Calculations on Mo$_3$Cu intermetallic [Pm$\bar{3}$m, cubic] with GGA-PBEsol yield a B$_0$ of 251 GPa.
With r2SCAN+rVV10, we obtain for rubidium dibromoiodide [Pnma, orthorhombic] a B$_0$ of 14 GPa.
Experimentally, unstrained BeO (P63mc) has a bulk modulus of 240 GPa. Calculations on β-beryllia (+0.75% shear, axes [100] and [001]) with GGA-PBEsol yield a B$_0$ of 206 GPa.
With r²SCAN, we obtain for Hf2ZrGeO8 [I-42m] a B$_0$ of 224 GPa.
Calculations on HoPt2Ge [P63/mmc] with GGA-PBE yield a B$_0$ of 138 GPa.
With GGA-PBEsol, we obtain for the hafnium zirconium titanium nitride HfZrTi$_2$N$_4$ [I$\bar{4}$m2, tetragonal] a B$_0$ of 280 GPa.
With r²SCAN, we obtain for PdAc2O4 [I4/mmm] a B$_0$ of 126 GPa.
With GGA-PBEsol, we obtain for MoGeSi [Fdd2, orthorhombic] a B$_0$ of 194 GPa.
Calculations on the hafnium molybdenum nitride HfMoN$_2$ [P$\bar{6}$m2, hexagonal] with PET-OMAD-S (machine-learned potential) yield a B$_0$ of 285 GPa.
With MACE-MPA-0 (machine-learned potential), we obtain for the iron cobalt silicide FeCoSi$_4$ [R$\bar{3}$m, rhombohedral] a B$_0$ of 163 GPa.
Calculations on Ta$_3$Ru$_2$Ga intermetallic [P4/mmm, tetragonal] with GGA-PBEsol yield a B$_0$ of 207 GPa.
With r²SCAN, we obtain for monoclinic RbTaO3 [C2/m] a B$_0$ of 77 GPa.